Computed values

Q: What does DFT-PBEsol give for Cu2SiSe3 (Cmc21)?
A: The unit cell volume is 486.1 Å³ and the number of atoms in the cell is 24.

Task: estimate the PBE+U result for SrTlVF6 (P-31c).
Answer: unit cell volume (18 atoms) 317.5 Å³

Q: What does SOGGA give for tetragonal TiNbCN (No. 99)?
A: The unit cell volume is 81.25 Å³, the number of atoms in the cell is 8 and the volume per atom is 10.16 Å³.

Q: What does WC give for tetragonal intermetallic AuIn (No. 129)?
A: The unit cell volume (4 atoms) is 83.38 Å³ and the volume per atom is 20.84 Å³.

Q: What does DFT (r2SCAN) give for tetragonal intermetallic FePt5 (No. 123) (remark: doubtful)?
A: The unit cell volume is 89.41 Å³ and the number of atoms in the cell is 6.

Q: What does PET-MAD-S 1.6 (machine-learned potential) give for orthorhombic Rb3TaTe2Po2 (No. 42)?
A: The unit cell volume (Z = 4) is 1411 Å³.

Q: What does DFT (r2SCAN) give for PtPdSi (F-43m)?
A: The unit cell volume is 184.6 Å³, the number of formula units Z is 4 and the volume per atom is 15.38 Å³.

Q: What does DFT-PBEsol give for orthorhombic silver lithium telluride (AgLiTe) (No. 62)?
A: The unit cell volume is 254.0 Å³ and the number of atoms in the cell is 12.

Q: What does DFT (r2SCAN) give for cubic iron cobalt aluminum germanide (FeCoAlGe) (No. 216)?
A: The unit cell volume is 184.3 Å³, the number of formula units Z is 4 and the volume per atom is 11.52 Å³.

Q: What does DFT (r2SCAN) give for cubic calcium indium gallium oxide (Ca6InGaO2) (No. 225)?
A: The unit cell volume (40 atoms) is 893.3 Å³.

Q: What does SevenNet-0+D3(BJ) (machine-learned potential) give for orthorhombic ZnSc2S2Se2 (No. 35)?
A: The unit cell volume (14 atoms) is 359.4 Å³.

Task: estimate the DFT (LDA) result for rhombohedral Zn2STe (No. 160).
Answer: unit cell volume (hexagonal axes) 278.6 Å³ and number of atoms in the cell 12